{"compound": "HfPtSi", "space_group": "Pnma", "method": "vdW-DF-cx", "unit cell volume [Å³]": 192.2, "number of atoms in the cell": 12}